First-principles data

Within r2SCAN meta-GGA, Co2NiGa8 in Cmmm is found to have a L* value of 74, a CIELAB a* of 3, a CIELAB b* of -4 and a C*_ab of 4.

Within r2SCAN+rVV10, Ba3La3MgSe8 in R-3m is found to have a L* value of 47, a CIELAB a* of 0.00, a CIELAB b* of -9 and a C*_ab of 9.